formula  space group  theory  result
NaGaSn7  P3_1, no. 144  r2SCAN+rVV10  conventional cell volume 879.9 Å³; number of formula units Z 3; volume per atom 32.59 Å³
IrPtSnSiSb  Cmc21  r2SCAN+rVV10  conventional cell volume 384.6 Å³; number of formula units Z 4
YHfZr3AlN2  P3m1  DFT (PBEsol)  conventional cell volume (Z = 1) 139.3 Å³
Cd3Zn3S2Se4  Pm  PET-MAD-S 1.6 (machine-learned potential)  conventional cell volume (Z = 1) 294.2 Å³
antifluorite dilithium sulfide  Fm-3m, no. 225  PET-MAD-S 1.6 (machine-learned potential)  conventional cell volume (Z = 4) 184.1 Å³; volume per atom 15.34 Å³
arsenic(III) oxychloride (AsOCl)  P2_1/c, no. 14  r2SCAN meta-GGA  conventional cell volume (12 atoms) 249.1 Å³
Ag2ZnSiS4  Pc, no. 7  r2SCAN+rVV10  conventional cell volume 328.6 Å³; number of formula units Z 2
SrPtAuBi2  P2_1/m, no. 11  r2SCAN+rVV10  conventional cell volume (Z = 2) 262.1 Å³